Simulation summary

compound	symmetry	functional	E above hull [meV per atom]	E_coh [eV atom⁻¹]	N(E_F) [per eV per atom]	bare linear specific-heat coefficient γ_b [mJ/(mol K²)]	density ρ [g/cm^3]	formation enthalpy with spin-orbit coupling [eV atom⁻¹]
Co₅Hf₄Zn	P4/mmm, #123	r²SCAN	17	5.39	0.48	11.4	11.83	-0.339
Li₂SbSe₃	C2/m, #12	r²SCAN	33	3.02	0.28	4.02	4.82	-0.803
La₇Pt₂Te₂	Imm2, #44	r²SCAN	54	5.07	0.86	22.2	7.58	-1.116
In4SnGeSe8	R3m	r2SCAN+rVV10	100	3.33	0.26	8.5	5.54	-0.490